Simulation summary

formula, symmetry, theory, remark, result
Ba2SrCaTa2O9, P-3m1, MACE-MPA-0+D3(BJ) (machine-learned potential), -, unit-cell volume (15 atoms) 219.1 Å³
BaSrCu4B4O12, I422, MACE-MPA-0 (machine-learned potential), not the ground state, volume of the unit cell 606.1 Å³; number of formula units Z 2
monoclinic cobalt nickel silicide (Co3Ni2Si10), C2/m, GFN1-xTB (tight binding), -, unit cell volume 421.9 Å³; number of atoms in the cell 30
orthorhombic yttrium bismuth oxide (Y3BiO6), Cmc21, r²SCAN+rVV10, -, unit cell volume 571.6 Å³; number of atoms in the cell 40
cubic Hf-Ti-Ru compound HfTiRu2, Fm-3m, DFT-r2SCAN, -, unit cell volume 250.7 Å³; number of formula units Z 4
monoclinic V4Se5S3, Cm, r²SCAN+D3(BJ), -, unit cell volume 471.9 Å³; number of formula units Z 2
rhombohedral vanadium molybdenum carbide (VMoC2), R3m, BLYP, -, "volume of the unit cell (hexagonal axes, 12 atoms) 121.8 Å³; volume per atom 10.15 Å³"
monoclinic Ti2SeS2, P21/m, r²SCAN+rVV10, -, cell volume V (Z = 2) 183.3 Å³
rhombohedral Pt-Cu-Ga compound Pt2Cu3Ga2, R3m, DFT-r2SCAN, -, unit cell volume (hexagonal axes) 290.8 Å³; number of atoms in the cell 21; volume per atom 13.85 Å³
HfZrTiS2Se4, P-1, r²SCAN+D3(BJ), -, unit cell volume (18 atoms) 420.2 Å³
Cd2WNbN4, P-6m2, AM05, -, cell volume V (8 atoms) 92.00 Å³
tetragonal lead mercury selenide (Pb6HgSe7), I4/mmm, GFN1-xTB (tight binding), -, unit-cell volume (28 atoms) 717.7 Å³
tetragonal tungsten oxide (WO3), P-421m, DFT-PBEsol, -, unit cell volume 223.3 Å³; number of formula units Z 4
orthorhombic ordered TaW0.5Mo1.5, Amm2, PET-MAD-S 1.6 (machine-learned potential), -, cell volume V (12 atoms) 197.2 Å³
orthorhombic tungsten titanium vanadium selenide (W2TiVSe8), Cmm2, DFT-r2SCAN, -, unit cell volume (24 atoms) 522.7 Å³
IrGaS, Pmn21, DFT-r2SCAN, -, volume of the unit cell 97.76 Å³; number of formula units Z 2; volume per atom 16.29 Å³
hexagonal TaZr3C2N2, P-6m2, PET-OMat-S (machine-learned potential), -, cell volume (Z = 1) 96.80 Å³
Ag2CaSnCl6, R3, DFT-PBEsol, -, "conventional cell volume (hexagonal axes, Z = 3) 764.9 Å³"
CsCl-type MgAg, -, rVV10, -, cell volume (2 atoms) 37.22 Å³
hexagonal Zr-Pb compound Zr5Pb3, P63/mcm, rev-vdW-DF2, -, unit cell volume 374.1 Å³; number of formula units Z 2
rhombohedral Ti-Nb-Co compound Ti3NbCo4, R-3m, DFT-r2SCAN, doubtful, cell volume V (hexagonal axes) 327.8 Å³; number of atoms in the cell 24; volume per atom 13.66 Å³
orthorhombic VSbO4Se, P21212, r²SCAN+U+rVV10, -, conventional cell volume 407.7 Å³; number of atoms in the cell 28
rhombohedral Pb3Sn2SeTe4, R-3m, DFT-HSE06, -, unit-cell volume (hexagonal axes) 975.3 Å³; number of formula units Z 3
orthorhombic Mg-Ru-In compound Mg2Ru3In, Cmmm, PET-OMat-S (machine-learned potential), -, unit cell volume (Z = 2) 192.5 Å³; volume per atom 16.04 Å³